Simulation summary

formula, method, remark, result
"Hf–Si–La–Ti–O glass (17.7 at.% Hf, 9.6 at.% Si, 4.8 at.% La, 2 at.% Ti and 65.9 at.% O)", r²SCAN+rVV10, a learned potential made the glass, harmonic heat capacity (100 K) 0.141 J/(g K); harmonic heat capacity (150 K) 0.210 J/(g K); harmonic heat capacity (200 K) 0.265 J/(g K); harmonic heat capacity (250 K) 0.308 J/(g K); harmonic heat capacity (300 K) 0.340 J/(g K); harmonic heat capacity (400 K) 0.384 J/(g K)
"Ta–Al–Zr–Si–O glass (18.4 at.% Ta, 5.6 at.% Al, 5.6 at.% Zr, 1.6 at.% Si and 68.8 at.% O)", r²SCAN+rVV10, a learned potential made the glass, harmonic heat capacity (500 K) 0.422 J/(g K); harmonic heat capacity (600 K) 0.439 J/(g K)